Computed values

According to r2SCAN meta-GGA, MoNbTa (Fmm2) has a permittivity at 633 nm (ε1) of -3.5 and a permittivity at 633 nm (ε2) of 23.
According to r2SCAN meta-GGA, GaAuAgSc (F-43m) has a permittivity at 633 nm (ε1) of -15 and a permittivity at 633 nm (ε2) of 19.
According to r2SCAN meta-GGA, Co3LuB2 (P6/mmm) has a permittivity at 633 nm (ε1) of -2.1 and a permittivity at 633 nm (ε2) of 20.
At the r2SCAN meta-GGA level, BiMg4SbN (Cmcm) shows a permittivity at 633 nm (ε1) of 6.1 and a permittivity at 633 nm (ε2) of 2.9.
At the r2SCAN meta-GGA level, Co2BaSi2 (I4/mmm) shows a permittivity at 633 nm (ε1) of 0.28 and a permittivity at 633 nm (ε2) of 10.
At the r2SCAN meta-GGA level, Fe2NiB2 (P4/mbm) shows a permittivity at 633 nm (ε1) of 1.1 and a permittivity at 633 nm (ε2) of 20.
At the r2SCAN meta-GGA level, VBaN3 (Cmcm) shows a permittivity at 633 nm (ε1) of 4.7 and a permittivity at 633 nm (ε2) of 15.
At the r²SCAN+rVV10 level, HgRbSb (P63/mmc) shows a permittivity at 633 nm (ε1) of 13 and a permittivity at 633 nm (ε2) of 5.8.
At the r2SCAN meta-GGA level, Pd5TaMg4 (P4/mmm) shows a permittivity at 633 nm (ε1) of -7.6 and a permittivity at 633 nm (ε2) of 15.
At the r2SCAN meta-GGA level, GaZrRu2 (P4/mmm) shows a permittivity at 633 nm (ε1) of 15 and a permittivity at 633 nm (ε2) of 20.
According to r2SCAN meta-GGA, Zr3Sc (P63/mmc) has a permittivity at 633 nm (ε1) of 2.5 and a permittivity at 633 nm (ε2) of 28.
At the r2SCAN meta-GGA level, MgAgZn4 (F-43m) shows a permittivity at 633 nm (ε1) of -9.7 and a permittivity at 633 nm (ε2) of 45.
According to r2SCAN meta-GGA, Ta4CTe5 (C2/m) has a permittivity at 633 nm (ε1) of 7.9 and a permittivity at 633 nm (ε2) of 12.
At the r²SCAN+rVV10 level, InSrCs2Sb2 (Ibam) shows a permittivity at 633 nm (ε1) of 8.4 and a permittivity at 633 nm (ε2) of 8.0.
According to r2SCAN meta-GGA, AlNb4Sb2 (I4/mcm) has a permittivity at 633 nm (ε1) of 7.7 and a permittivity at 633 nm (ε2) of 25.
According to r2SCAN meta-GGA, NiSmGe (Pnma) has a permittivity at 633 nm (ε1) of 4.2 and a permittivity at 633 nm (ε2) of 14.